First-principles data

Zr$_{2}$AuZn [Pmmm]; PET-OMat-S (machine-learned potential); unit cell volume 76.92 Å³; number of formula units Z 1
NbRu7 [P-6m2]; optB86b-vdW; unit cell volume (8 atoms) 112.3 Å³; volume per atom 14.04 Å³
PdTi$_{5}$S$_{10}$ [P-1]; r²SCAN; volume of the unit cell (16 atoms) 300.5 Å³
Ti$_{5}$Au$_{2}$Si$_{2}$ [Cmce]; r²SCAN; unit cell volume (36 atoms) 591.5 Å³
SnSi$_{2}$ [Imm2]; DFT-LDA; unit cell volume 282.7 Å³; number of atoms in the cell 12; volume per atom 23.55 Å³
AgGaSnO$_{2}$ [P2/m]; r²SCAN+rVV10; volume of the conventional unit cell (80 atoms) 1201 Å³
HgCd$_{3}$S$_{3}$Se [R3m]; r²SCAN; volume of the conventional unit cell (hexagonal axes) 633.2 Å³; number of formula units Z 3; volume per atom 26.38 Å³
Ba$_{8}$Ca [I4/mmm]; r²SCAN+rVV10; unit cell volume 1112 Å³; number of formula units Z 2
NiCu [R-3m]; GGA-PBE; unit cell volume (hexagonal axes) 136.6 Å³; number of formula units Z 6; volume per atom 11.38 Å³
Mg$_{2}$TaSe$_{3}$ [P-3m1]; r²SCAN; unit-cell volume 115.7 Å³; number of atoms in the cell 6; volume per atom 19.29 Å³
BeSe [P4/nmm]; r²SCAN+rVV10; conventional cell volume (Z = 2) 74.79 Å³; volume per atom 18.70 Å³
Cd$_{4}$La$_{3}$LuPd$_{8}$ [R-3m]; MS-B86bl; unit cell volume (hexagonal axes, 48 atoms) 1021 Å³; volume per atom 21.28 Å³
GeSiN$_{2}$O [Cc]; GGA-PBEsol; cell volume 257.7 Å³; number of formula units Z 4; volume per atom 12.88 Å³
PbZrO$_{3}$ [Amm2]; SevenNet-l3i5 (machine-learned potential); unit cell volume 152.4 Å³; number of atoms in the cell 10
Ga$_{4}$N$_{3}$As [P3m1]; DFT-LDA; unit cell volume 108.2 Å³; number of formula units Z 1; volume per atom 13.53 Å³
TlEr$_{3}$Te$_{2}$ [Immm]; r²SCAN+rVV10; unit-cell volume 338.0 Å³; number of atoms in the cell 12